Task: estimate the HSE06 result for Zn₂STe (space group I-42d).
Answer: cell volume V 385.3 Å³ and number of formula units Z 4